DFT results

| crystal | space group | system | functional | remark | result |
|---|---|---|---|---|---|
| sphalerite ZnSe | - | chlorine substituting for selenium paired with chlorine substituting for selenium | HSE06 | - | pairing energy (isolated defects minus complex) for Cl(Se)^{•} + Cl(Se)^{•} -> (Cl(Se)–Cl(Se))^{••} -0.37 eV |
| zincblende CdTe | - | hydrogen interstitial paired with the hydrogen interstitial | r²SCAN | - | pairing energy (isolated defects minus complex) for H(i)′ + H(i)^{•} -> (H(i)–H(i))^{×} 2.62 eV |
| beta-Ga2O3 | C2/m, No. 12 | oxygen interstitial paired with tin substituting for gallium | PBE0 | Sn_Ga–O_i(+1) is lower with its parts further apart | pairing energy (isolated defects minus complex) for Sn(Ga)^{•} + O(i)^{×} -> (Sn(Ga)–O(i))^{•} -0.09 eV |
| β-SiC | - | phosphorus substituting for silicon paired with boron substituting for silicon | HSE06 | - | pairing energy (isolated defects minus complex) for Fermi energy at the valence band edge 0.11 eV; pairing energy (isolated defects minus complex) for Fermi energy at mid-gap 0.51 eV; pairing energy (isolated defects minus complex) for Fermi energy at the conduction band edge 0.51 eV; pairing energy (isolated defects minus complex) for neutral pair from neutral constituents 2.34 eV |